Calculations on NdCuGe2 [Cmcm, no. 63] with r2SCAN yield a reflectance at 450 nm of 52 %, a reflectance at 550 nm of 57 %, a reflectance at 633 nm of 60 % and a reflectance at 650 nm of 60 %.
With r2SCAN, we obtain for Zr3NbN3 [Cmcm, no. 63] a reflectance at 450 nm of 49 %, a reflectance at 550 nm of 53 %, a reflectance at 633 nm of 53 % and a reflectance at 650 nm of 54 %.
With r2SCAN, we obtain for Pd12Al3Bi [P4/mmm, no. 123] a reflectance at 450 nm of 63 %, a reflectance at 550 nm of 62 %, a reflectance at 633 nm of 64 % and a reflectance at 650 nm of 64 %.
With r2SCAN, we obtain for Ca3In12Ga [P4/mmm] a reflectance at 450 nm of 82 %, a reflectance at 550 nm of 85 %, a reflectance at 633 nm of 87 % and a reflectance at 650 nm of 87 %.
Calculations on Y2PtAu3 [Pmm2, no. 25] with r2SCAN yield a reflectance at 450 nm of 37 %, a reflectance at 550 nm of 40 %, a reflectance at 633 nm of 58 % and a reflectance at 650 nm of 60 %.
With r2SCAN, we obtain for La2Sn [I4/mmm, no. 139] a reflectance at 450 nm of 57 %, a reflectance at 550 nm of 54 %, a reflectance at 633 nm of 55 % and a reflectance at 650 nm of 55 %.
Calculations on Sc2SiS [Cmcm] with r2SCAN yield a reflectance at 450 nm of 36 %, a reflectance at 550 nm of 37 %, a reflectance at 633 nm of 43 % and a reflectance at 650 nm of 43 %.
With r2SCAN, we obtain for Ba2Mg6Sn3 [P-62m, no. 189] a reflectance at 450 nm of 54 %, a reflectance at 550 nm of 54 %, a reflectance at 633 nm of 50 % and a reflectance at 650 nm of 49 %.